DFT-r2SCAN run on Sn₃AuCa₄ (space group Pmm2, No. 25) finished: optical absorption per unit volume of a small spherical particle in water between 400 and 700 nm = 18 μm²/μm³, optical absorption per unit volume of a small spherical particle in water between 700 and 1350 nm = 7.8 μm²/μm³
r2SCAN+rVV10 run on BaAlSbS4 (space group P21/m) finished: B0 = 22 GPa
r2SCAN+rVV10 run on PrKTe₂ (space group R3̄m, No. 166) finished: rms vibrational amplitude of potassium in the c direction at 298 K = 0.132 angstrom, root mean square atomic displacement (K, ⊥ c, 298 K) = 0.146 angstrom, rms vibrational amplitude of praseodymium in the c direction at 298 K = 0.121 angstrom, root mean square atomic displacement (Pr, ⊥ c, 298 K) = 0.103 angstrom, rms vibrational amplitude of tellurium in the c direction at 298 K = 0.112 angstrom, root mean square atomic displacement (Te, ⊥ c, 298 K) = 0.110 angstrom
r2SCAN+SOC run on Al₂BaSi₂ (space group Pnma, No. 62) (remark: The undoped crystal's own electrons and holes change the coefficient by 10 μV/K or more up to 10²⁰ per cm³ at 300 K, up to 10²⁰ at 600 K and up to 10²¹ at 900 K, and the second set's often at heavier doping and lower temperature too. Those values, of which some even have their sign reversed, hang on the overlap, and on giving electrons and holes the same relaxation time. r2SCAN can close a real gap. HSE06 gives these bands no gap) finished: undoped a-axis Seebeck coefficient at 300 K = 8 μV/K, undoped a-axis Seebeck coefficient at 600 K = 24 μV/K, undoped a-axis Seebeck coefficient at 900 K = 49 μV/K, Sb (undoped, 300 K) = -1 μV/K, Sb (undoped, 600 K) = -33 μV/K, Sb (undoped, 900 K) = -53 μV/K
r2SCAN shifted to the HSE06 gap run on Mg₃BO₃F₃ (space group P6₃/m, No. 176) finished: long-wavelength refractive index = 1.49, electronic contribution to the dielectric constant = 2.22, n(589 nm) = 1.50, Δn (long-wavelength limit) = 0.023, optical birefringence at 589 nm = 0.024, Abbe number = 93 [observed: Mg3BO3F3 (phase not stated): refractive index 1.5086 (at 589 nm, middle principal value)]
DFT-r2SCAN run on Cs2Na3TlO4 (space group P21/c) finished: Pugh ratio (K/G) = 2.42, longitudinal speed of sound = 3.44 km/s, transverse wave speed cT = 1.78 km/s, vm = 1.99 km/s, characteristic Debye temperature Θ = 221 K, minimum lattice contribution to the thermal conductivity = 0.54 W/mK
DFT-r2SCAN run on TaS₂I₂ (space group C2/m, No. 12) finished: calculated density = 5.38 g/cm^3, energy above the convex hull of competing phases = 32 meV atom⁻¹, atomization energy per atom = 3.98 eV/atom
r2SCAN+rVV10 run on cubic PrMg(110)/cubic MgAl₂O₄(110) stack finished: minimum atom–atom distance between film and substrate = 1.97 angstrom, interfacial dipole energy = 0.22 eV
HSE06+SOC run on AlGaCu₂Se₄ (space group I4̄, No. 82), positive charge carriers (holes) finished: S at carrier concentration 1e+18 cm⁻³ and T = 300 K = 471 μV/K, S at carrier concentration 1e+19 cm⁻³ and T = 300 K = 285 μV/K, S at carrier concentration 1e+20 cm⁻³ and T = 300 K = 146 μV/K, S at carrier concentration 1e+21 cm⁻³ and T = 300 K = 61 μV/K
GW (G₀W₀@HSE06) run on NbCsRb₂O₄ (space group I4̄2m, No. 121), +3% [001]/[100] shear strain finished: calculated lowest direct bandgap = 5.649 eV
TM run on MgZnTe2 (space group P-4m2), -1.2% uniaxial strain along [001] finished: strain energy per atom = -0.202 meV atom⁻¹, uniaxial tensile stress (negative in compression) = -0.401 GPa
r2SCAN-L run on Cu₂PbO₃ (space group Cmmm, No. 65) finished: density of states within about 0.2 eV of the Fermi energy = 0.344 states/eV per atom
DFT (LDA) run on CdZnSi2P4 (space group I-4) finished: volume per atom = 19.7 Å³ per atom
DFT-PBEsol run on Cr5Ge3C (space group P63/mcm), -3.6% uniaxial strain along [0001], other dimensions held finished: mean nearest-neighbor separation = 2.216 angstrom, minimum distance from C to its nearest neighbors = 1.972 angstrom, maximum first-shell bond length around carbon = 1.972 angstrom
r2SCAN+SOC run on Tl3Zn2VF9 (space group P-3m1) finished: m_orb(V) for M ∥ c = -0.021 Bohr magnetons, V orbital moment for magnetization along the a axis = -0.022 Bohr magnetons
DFT-r2SCAN run on HoNiBi (space group F-43m) (remark: signs depend on the cell's orientation) finished: piezoelectric coefficient e14 = 0.20 C m⁻²
r2SCAN+rVV10 run on scandium formate (Sc(HCO₂)₃) (space group R3̄c, No. 167) finished: per-axis rms displacement of Sc atoms from equilibrium at 0 K = 0.050 angstrom, per-axis rms displacement of H atoms from equilibrium at 0 K = 0.146 angstrom, per-axis rms displacement of C atoms from equilibrium at 0 K = 0.065 angstrom, per-axis rms displacement of O atoms from equilibrium at 0 K = 0.079 angstrom
r2SCAN with HSE06 band edges run on MnSi/GaN(0001̄) (remark: this method failed its lab check) finished: barrier height ΦBn = 0.05 eV, barrier height ΦBp = 3.10 eV
derived from r2SCAN and from diffusion Monte Carlo on cohesion (with LDA's fixed nodes) run on AlY₃O₆ (space group Cmc2₁, No. 36) finished: cohesive energy density (CED) from diffusion quantum Monte Carlo = 0.551 eV/Å³
r2SCAN+U run on CoNiLa₂O₆ (space group P2₁/c, No. 14) finished: Co–O nearest-neighbor distance = 1.90 angstrom, Ni–O nearest-neighbor distance = 2.01 angstrom, La–O nearest-neighbor distance = 2.42 angstrom
DFT-HSE06 run on Sn₈PdNi (space group C222, No. 21) (remark: doubtful: it includes the strain energy of another functional's geometry) finished: ΔHf = -0.16 eV/atom
DFT-r2SCAN run on Pd₄BaB(015) surface (space group Pnma, No. 62) finished: surface energy σ = 1.14 J/m²
DFT-r2SCAN run on SrDy2O4 (space group Pnma), at 600 K finished: κL along a in a single 100 nm grain = 1.5 W/mK, κL ∥ b (within one 100 nm grain) = 3.1 W/mK, lattice thermal conductivity κL of an individual 100 nm crystallite along the c axis = 1.4 W/mK
DFT (LDA) run on AlCu₂Ti (space group Fm3̄m, No. 225) finished: density of states within about 0.2 eV of the Fermi energy = 0.415 states/eV per atom, average Fermi velocity = 5.017 10⁵ m/s